Ba3Zr2SnO9 (space group #123)
functional: GGA-PBE
conventional cell volume (15 atoms): 225.5 Å³

NaCuMgTe2 (space group P3m1)
functional: r2SCAN+rVV10
cell volume V (Z = 1): 133.8 Å³

tetragonal perovskite barium titanium oxide
functional: revTPSS
cell volume (5 atoms): 64.35 Å³

Na2La14Ge7Te8 (space group C2/m)
functional: r²SCAN
volume of the conventional unit cell: 2110 Å³
number of atoms in the cell: 62
volume per atom: 34.04 Å³

HfPH (space group P63/mmc)
functional: GGA-PBE
cell volume V (Z = 2): 76.26 Å³

ErSi (erbium monosilicide) (space group #63)
functional: revPBE+D3
unit cell volume: 160.8 Å³
number of formula units Z: 4

Ge3S4Te2 (space group P3m1)
functional: rVV10
unit cell volume (9 atoms): 210.1 Å³

Ag2TlAsS4 (space group #23)
functional: GGA-PBEsol
unit-cell volume: 362.0 Å³
number of atoms in the cell: 16

LiZn2 (space group #65)
functional: r²SCAN
volume of the unit cell: 167.5 Å³
number of formula units Z: 4

MnFeB2 (space group #44)
functional: r²SCAN
conventional cell volume (Z = 2): 66.73 Å³

Cu2ZrSe3 (space group #12)
functional: HSE
cell volume V: 515.3 Å³
number of formula units Z: 4

CuPt-ordered In2AsSb (space group #160)
functional: RPBE
unit cell volume (hexagonal axes): 416.1 Å³
number of formula units Z: 3

Au4Si (space group I-42m)
functional: r²SCAN
volume of the conventional unit cell: 180.2 Å³
number of formula units Z: 2

Ba (space group Im-3m)
functional: SCAN
volume of the unit cell (2 atoms): 129.5 Å³

pyrite-type lead(IV) oxide
functional: SevenNet-0 (machine-learned potential)
unit cell volume (12 atoms): 162.8 Å³

Mo4Re (space group #87)
functional: PET-OMat-S (machine-learned potential)
unit cell volume: 156.3 Å³
number of atoms in the cell: 10

BiF3 (bismuth fluoride) (space group #63)
functional: rVV10
remark: doubtful: two programs disagree under rVV10
conventional cell volume: 222.5 Å³
number of formula units Z: 4

WGe (space group #198)
functional: r²SCAN
unit cell volume: 122.8 Å³
number of atoms in the cell: 8

c-boron monoarsenide
functional: GAM
volume of the conventional unit cell (8 atoms): 109.9 Å³
volume per atom: 13.74 Å³

BaNi2S2 (space group #139)
functional: r²SCAN
cell volume V: 180.5 Å³
number of atoms in the cell: 10

CsAgBr2 (space group #129)
functional: GGA-PBEsol
unit cell volume: 273.4 Å³
number of formula units Z: 2
volume per atom: 34.17 Å³

ZrSi2 (zirconium disilicide) (space group #70)
functional: r²SCAN
unit-cell volume: 397.7 Å³
number of formula units Z: 8
volume per atom: 16.57 Å³

Fe2CoPt (space group #187)
functional: EAM (force field)
unit-cell volume: 48.03 Å³
number of atoms in the cell: 4
volume per atom: 12.01 Å³

CdMg4Te5 (space group #8)
functional: PET-OMat-S (machine-learned potential)
cell volume V: 698.3 Å³
number of atoms in the cell: 20